Sr6ZnTc2O12 (C2/m) was studied in r2SCAN shifted to the HSE06 gap, where its refractive index at long wavelengths equals 2.61, its electronic permittivity equals 6.82, its birefringence at long wavelengths equals 1.123, its birefringence at 589 nm equals 1.090, its onset of direct absorption at 1 per μm equals 1.65 eV and its calculated onset above band gap equals 0.18 eV.